DFT results

WTa₃ [P4/mmm, #123] was studied in DFT-r2SCAN, where its cell volume V (4 atoms) equals 69.68 Å³.
Within r²SCAN+rVV10, KTlGeCl₆ [F4̄3m, #216] is found to have a cell volume V of 901.6 Å³, a number of atoms in the cell of 36 and a volume per atom of 25.05 Å³.
ZnInAsTe [R3m] was studied in DFT-r2SCAN, where its cell volume V (hexagonal axes, 12 atoms) equals 343.3 Å³.
HfTiMnNi [P4mm] was studied in MACE-MPA-0 (machine-learned potential), where its cell volume V (Z = 1) equals 58.04 Å³ and its volume per atom equals 14.51 Å³.
MgCd₂ZnSe₄ [Cm, #8] was studied in MACE-MPA-0+D3(BJ) (machine-learned potential), where its cell volume V (16 atoms) equals 426.3 Å³.
Ta2W2Cu [C2/m] was studied in PET-MAD-S 1.6 (machine-learned potential), where its cell volume V equals 161.1 Å³, its number of formula units Z equals 2 and its volume per atom equals 16.11 Å³.
Within CHGNet 0.3.0 (machine-learned potential), beta-Fe₂PO₅ (remark: not the ground state) is found to have a cell volume V (32 atoms) of 370.3 Å³.
Within r²SCAN+rVV10, CuMgCrTe₃ [P6̄c2, #188] is found to have a cell volume V (12 atoms) of 293.3 Å³ and a volume per atom of 24.44 Å³.
Ag2InRhF8 [P-1] was studied in r²SCAN+rVV10, where its cell volume V equals 162.5 Å³ and its number of atoms in the cell equals 12.
TaWSe₂Te₂ [P6̄m2, #187] was studied in rev-vdW-DF2, where its cell volume V equals 141.9 Å³, its number of atoms in the cell equals 6 and its volume per atom equals 23.65 Å³.
Ta₂PtCu [Pmm2, #25] was studied in DFT-r2SCAN, where its cell volume V equals 63.28 Å³ and its number of atoms in the cell equals 4.
La4AsS7 [P-4m2] was studied in SG4, where its cell volume V equals 261.0 Å³ and its number of formula units Z equals 1.
Bi2CdS4 [I-42d] was studied in PET-OMat-S (machine-learned potential), where its cell volume V equals 757.4 Å³ and its number of atoms in the cell equals 28.
Within DFT-r2SCAN, AgZn4Al2 [R-3m] is found to have a cell volume V (hexagonal axes, 21 atoms) of 334.7 Å³ and a volume per atom of 15.94 Å³.
CeRuSiH [P4/nmm, #129] was studied in PET-OMat-S (machine-learned potential), where its cell volume V (8 atoms) equals 125.2 Å³.
Sr3Nb2O8 [R-3m] was studied in DFT-HSE06, where its cell volume V (hexagonal axes) equals 615.8 Å³ and its number of atoms in the cell equals 39.
Within DFT-r2SCAN, La₃Rh₄Si₂ [C2/m, #12] is found to have a cell volume V (18 atoms) of 381.1 Å³.
NbMoSSe₃ [P3m1, #156] was studied in rev-vdW-DF2, where its cell volume V equals 122.9 Å³ and its number of atoms in the cell equals 6.
Within MACE-MPA-0 (machine-learned potential), MoWCr₂Si₈ [P1̄, #2] is found to have a cell volume V of 154.7 Å³ and a number of formula units Z of 1.
Within DFT-r2SCAN, LiCd7PdRh15O32 [Cm] is found to have a cell volume V of 1350 Å³ and a number of formula units Z of 2.
Within DFT-PBEsol, FeRuSi [Pnma, #62] is found to have a cell volume V (Z = 4) of 140.8 Å³.
Co₄CuAg [P4/mmm, #123] was studied in mBEEF, where its cell volume V (Z = 1) equals 73.49 Å³.
Within PET-MAD-S 1.6 (machine-learned potential), RaB₂H₆ [R3m, #160] is found to have a cell volume V (hexagonal axes) of 342.4 Å³ and a number of formula units Z of 3.
Within DFT-r2SCAN, CsInO₂ [P6₃/mmc, #194] is found to have a cell volume V of 135.7 Å³, a number of atoms in the cell of 8 and a volume per atom of 16.96 Å³.
Within MACE-MPA-0 (machine-learned potential), Ba2Sn3PbO6 [P1] is found to have a cell volume V of 270.5 Å³ and a number of formula units Z of 1.
Within PET-OMat-S (machine-learned potential), Al₃P₂Sb [P3m1, #156] is found to have a cell volume V of 142.0 Å³ and a number of formula units Z of 1.
Cu₇AgIn [Imm2, #44] was studied in DFT-PBEsol, where its cell volume V equals 235.2 Å³ and its number of formula units Z equals 2.
Within AM05, NiAs-type MnSb [P6₃/mmc, #194] is found to have a cell volume V (4 atoms) of 74.83 Å³ and a volume per atom of 18.71 Å³.
GaAl3Sb4 [P-4m2] was studied in PET-MAD-S 1.6 (machine-learned potential), where its cell volume V (8 atoms) equals 235.2 Å³ and its volume per atom equals 29.40 Å³.
Within DFT-PBE, Dy₅Co₂In₄ [Pbam, #55] is found to have a cell volume V (22 atoms) of 512.6 Å³.
Within MS2, TaRh [P4/mmm, #123] is found to have a cell volume V of 30.90 Å³ and a number of formula units Z of 1.
2H-GeC was studied in GFN1-xTB (tight binding), where its cell volume V equals 49.71 Å³ and its number of formula units Z equals 2.